First-principles data

r²SCAN run on AgIO6Ra2 in Fm-3m finished: theoretical band gap = 0.86 eV
SCAN0 run on ordered Mg0.75Zn0.25O in Cmmm, under biaxial strain of +3.6% in the (001) plane finished: theoretical band gap = 5.86 eV
HSE run on Br6CeCsLi2 in R-3 finished: theoretical band gap = 4.83 eV
HSE run on BaCd3P8Sn4 in P-4 finished: theoretical band gap = 1.03 eV